Computed values

- YZrSi2 (#26): r2SCAN meta-GGA states at the Fermi level 0.41 per eV per atom
- YSc2Hf (#12): r2SCAN meta-GGA states at the Fermi level 0.99 per eV per atom
- AgCuPtO4 (Imma): r2SCAN+U states at the Fermi level 0.30 per eV per atom
- HfZrCo (#70): r2SCAN meta-GGA states at the Fermi level 0.98 per eV per atom